Al4PbBaO8 [Pm, no. 6] was studied in DFT-LDA, where its unit cell volume equals 195.5 Å³, its number of atoms in the cell equals 14 and its volume per atom equals 13.97 Å³. Within r2SCAN+U, FeNbI6 [P-31m] is found to have a unit cell volume of 315.6 Å³ and a number of atoms in the cell of 8.